PdPtZr₄ in Cmmm, orthorhombic / r²SCAN / G-modulus 54.6 GPa / Young's modulus E 145 GPa / Poisson's ratio σ 0.33 / density ρ 9.24 g/cm³ / bulk modulus 137 GPa / elastic anisotropy (universal index) 0.42
GaTi4N2S in P-6m2 / r²SCAN / G-modulus 119 GPa / Young's modulus E 290 GPa / Poisson's ratio σ 0.22 / density ρ 5.32 g/cm³ / bulk modulus 176 GPa / elastic anisotropy (universal index) 0.08